Computed values

Task: estimate the r2SCAN+rVV10 result for a-Se-Ge-Si (34 at.% Ge and 23 at.% Si, balance Se) (remark: a learned potential made the glass; its conductivities tend to be high).
Answer: Cahill-Watson-Pohl minimum thermal conductivity at T = 300 K 0.44 W/m-K, Cahill-Pohl minimum thermal conductivity at high temperature 0.45 W/m-K, speed of sound (longitudinal) 3.35 km s⁻¹ and transverse sound velocity v<sub>t</sub> 1.92 km s⁻¹

Task: estimate the r2SCAN+rVV10 result for a-Te-S-Ge-Ag (20 at.% S, 9 at.% Ge and 5 at.% Ag, balance Te) (remark: a learned potential made the glass; its conductivities tend to be high).
Answer: Cahill-Watson-Pohl minimum thermal conductivity at T = 300 K 0.27 W/m-K, Cahill-Pohl minimum thermal conductivity at high temperature 0.27 W/m-K, speed of sound (longitudinal) 2.39 km s⁻¹ and transverse sound velocity v<sub>t</sub> 1.28 km s⁻¹

Q: What does r2SCAN+rVV10 give for a-Se-As-Ag-Ge (29 at.% As, 22 at.% Ag and 19 at.% Ge, balance Se) (remark: a learned potential made the glass; its conductivities tend to be high)?
A: The Cahill-Watson-Pohl minimum thermal conductivity at T = 300 K is 0.40 W/m-K, the Cahill-Pohl minimum thermal conductivity at high temperature is 0.41 W/m-K, the speed of sound (longitudinal) is 3.02 km s⁻¹ and the transverse sound velocity v<sub>t</sub> is 1.51 km s⁻¹.

Task: estimate the r2SCAN+rVV10 result for a-Ca<sub>10.3</sub>O<sub>62.1</sub>Al<sub>6.9</sub>Si<sub>20.7</sub> (remark: a learned potential made the glass).
Answer: Cahill-Watson-Pohl minimum thermal conductivity at T = 300 K 1.1 W/m-K, Cahill-Pohl minimum thermal conductivity at high temperature 1.3 W/m-K, speed of sound (longitudinal) 5.99 km s⁻¹ and transverse sound velocity v<sub>t</sub> 3.38 km s⁻¹

Task: estimate the r2SCAN+rVV10 result for amorphous indium germanium tin silicon oxide (Ge/(In+Ge+Sn+Si) = 0.22, Sn/(In+Ge+Sn+Si) = 0.19, Si/(In+Ge+Sn+Si) = 0.16) (remark: a learned potential made the glass).
Answer: Cahill-Watson-Pohl minimum thermal conductivity at T = 300 K 0.91 W/m-K, Cahill-Pohl minimum thermal conductivity at high temperature 1.0 W/m-K, speed of sound (longitudinal) 4.93 km s⁻¹ and transverse sound velocity v<sub>t</sub> 2.57 km s⁻¹

Q: What does r2SCAN+rVV10 give for amorphous As27Sb23Se50 (remark: a learned potential made the glass; its conductivities tend to be high)?
A: The Cahill-Watson-Pohl minimum thermal conductivity at T = 300 K is 0.27 W/m-K, the Cahill-Pohl minimum thermal conductivity at high temperature is 0.28 W/m-K, the speed of sound (longitudinal) is 2.30 km s⁻¹ and the transverse sound velocity v<sub>t</sub> is 1.21 km s⁻¹.

Q: What does r2SCAN+rVV10 give for a-Se-Ge-Ga (11 at.% Ge and 8 at.% Ga, balance Se) (remark: a learned potential made the glass; its conductivities tend to be high)?
A: The Cahill-Watson-Pohl minimum thermal conductivity at T = 300 K is 0.26 W/m-K, the Cahill-Pohl minimum thermal conductivity at high temperature is 0.26 W/m-K, the speed of sound (longitudinal) is 2.16 km s⁻¹ and the transverse sound velocity v<sub>t</sub> is 1.20 km s⁻¹.

Q: What does r2SCAN+rVV10 give for amorphous yttrium tantalum titanium scandium oxide (Ta/(Y+Ta+Ti+Sc) = 0.24, Ti/(Y+Ta+Ti+Sc) = 0.22, Sc/(Y+Ta+Ti+Sc) = 0.09) (remark: a learned potential made the glass)?
A: The Cahill-Watson-Pohl minimum thermal conductivity at T = 300 K is 0.98 W/m-K, the Cahill-Pohl minimum thermal conductivity at high temperature is 1.1 W/m-K, the speed of sound (longitudinal) is 5.34 km s⁻¹ and the transverse sound velocity v<sub>t</sub> is 2.82 km s⁻¹.

Q: What does r2SCAN+rVV10 give for amorphous tantalum aluminum zirconium oxide (Al/(Ta+Al+Zr) = 0.16, Zr/(Ta+Al+Zr) = 0.1) (remark: a learned potential made the glass)?
A: The Cahill-Watson-Pohl minimum thermal conductivity at T = 300 K is 0.78 W/m-K, the Cahill-Pohl minimum thermal conductivity at high temperature is 0.84 W/m-K, the speed of sound (longitudinal) is 4.10 km s⁻¹ and the transverse sound velocity v<sub>t</sub> is 2.30 km s⁻¹.

Q: What does r2SCAN+rVV10 give for amorphous indium zinc germanium oxide (In<sub>0.77</sub>Zn<sub>0.13</sub>Ge<sub>0.1</sub>O<sub>1.485</sub>) (remark: a learned potential made the glass)?
A: The Cahill-Watson-Pohl minimum thermal conductivity at T = 300 K is 0.87 W/m-K, the Cahill-Pohl minimum thermal conductivity at high temperature is 0.96 W/m-K, the speed of sound (longitudinal) is 4.79 km s⁻¹ and the transverse sound velocity v<sub>t</sub> is 2.43 km s⁻¹.

Q: What does r2SCAN+rVV10 give for amorphous silicon aluminum calcium oxide (Al/(Si+Al+Ca) = 0.22, Ca/(Si+Al+Ca) = 0.05) (remark: a learned potential made the glass)?
A: The Cahill-Watson-Pohl minimum thermal conductivity at T = 300 K is 1.1 W/m-K, the Cahill-Pohl minimum thermal conductivity at high temperature is 1.2 W/m-K, the speed of sound (longitudinal) is 5.94 km s⁻¹ and the transverse sound velocity v<sub>t</sub> is 3.53 km s⁻¹.

Task: estimate the r2SCAN+rVV10 result for a-Sb-Te-Ge (35 at.% Te and 17 at.% Ge, balance Sb) (remark: a learned potential made the glass; its conductivities tend to be high).
Answer: Cahill-Watson-Pohl minimum thermal conductivity at T = 300 K 0.28 W/m-K, Cahill-Pohl minimum thermal conductivity at high temperature 0.28 W/m-K, speed of sound (longitudinal) 2.46 km s⁻¹ and transverse sound velocity v<sub>t</sub> 1.34 km s⁻¹